According to LDA, hexagonal Ga2TeSe [No. 187] (+2.4% uniaxial strain along [11-20]) has a lowest Γ-point phonon frequency excluding acoustic modes (imaginary reported as negative) of 22.59 cm⁻¹.
At the r²SCAN level, Na2FeO2 [P-3m1] (remark: not the ground state) shows a lowest Γ-point phonon frequency excluding acoustic modes (imaginary reported as negative) of 71.21 cm⁻¹.
According to PBEsol, rhombohedral HfFeF6 [No. 166] has a lowest Γ-point phonon frequency excluding acoustic modes (imaginary reported as negative) of 13.16 cm⁻¹.
At the r²SCAN level, In2AlSb3 [C2221] shows a lowest Γ-point phonon frequency excluding acoustic modes (imaginary reported as negative) of 42.27 cm⁻¹, an average κ_L at room temperature of 11.45 W m-1 K-1 and an orientation-averaged phonon thermal conductivity at room temperature for isotopically pure material of 11.50 W m-1 K-1.
At the r²SCAN level, rhombohedral zinc telluride [No. 160] shows a lowest Γ-point phonon frequency excluding acoustic modes (imaginary reported as negative) of 27.05 cm⁻¹.
At the PBEsol level, ZnMoO4 [I41/a] shows a lowest Γ-point phonon frequency excluding acoustic modes (imaginary reported as negative) of -76.14 cm⁻¹, a one-third of the trace of the high-frequency dielectric tensor of 5.588 and a n_avg (long-wavelength limit, mean over directions) of 2.364.
According to PBEsol, tetragonal Cu3Ag2Ta [No. 99] (at 16 GPa) has a lowest Γ-point phonon frequency excluding acoustic modes (imaginary reported as negative) of 89.74 cm⁻¹.
At the PET-OMat-S+D3(BJ) (machine-learned potential) level, monoclinic YLiCl4 [No. 12] shows a lowest Γ-point phonon frequency excluding acoustic modes (imaginary reported as negative) of 73.88 cm⁻¹.
According to PBEsol, tetragonal GaZn2CuTe4 [No. 121] has a lowest Γ-point phonon frequency excluding acoustic modes (imaginary reported as negative) of 54.38 cm⁻¹.
According to PBEsol, Sr6AlFeO2 [Fm-3m] (-1% uniaxial strain along [111]) has a lowest Γ-point phonon frequency excluding acoustic modes (imaginary reported as negative) of -36.88 cm⁻¹.
At the PET-OMat-S (machine-learned potential) level, tetragonal HfMgN2 [No. 141] shows a lowest Γ-point phonon frequency excluding acoustic modes (imaginary reported as negative) of 130.9 cm⁻¹.
At the PBEsol level, cubic AuNa2Br [No. 225] shows a lowest Γ-point phonon frequency excluding acoustic modes (imaginary reported as negative) of 60.15 cm⁻¹ and a birefringence Δn (n_e − n_o) of 0.000.